## amorphous Y2O3, W on Y's site, mean over sites
HSE06 hybrid DFT results
remark: this method failed its lab check; a learned potential made the glass
effective electron–electron correlation energy U (charge state +2): 0.60 eV
effective electron–electron correlation energy U (charge state +1): 0.35 eV
effective electron–electron correlation energy U (charge state 0): 0.59 eV

## amorphous germanium-arsenic-selenium (20 at.% Ge, 30 at.% As and 50 at.% Se), electrons trapped by the film itself, site-to-site average
HSE06 hybrid DFT results
remark: this method missed its lab check; a learned potential made the glass
effective electron–electron correlation energy U (charge state -1): -0.12 eV

## amorphous titanium-oxygen (33.3 at.% Ti and 66.7 at.% O), W_Ti defect, site-to-site average
HSE06 hybrid DFT results
remark: this method failed its lab check; a learned potential made the glass; only 3 of 6 sites gave a value
effective electron–electron correlation energy U (charge state +1): 0.32 eV

## amorphous indium-oxygen (40 at.% In and 60 at.% O), C_O defect, site-to-site average
HSE06 hybrid DFT results
remark: this method failed its lab check; a learned potential made the glass; only 3 of 6 sites gave a value
effective electron–electron correlation energy U (charge state -1): -0.77 eV

## amorphous GeO2, Cl on O's site, mean over sites
HSE06 hybrid DFT results
remark: this method failed its lab check; a learned potential made the glass; only 1 of 6 sites gave a value
effective electron–electron correlation energy U (charge state 0): -0.39 eV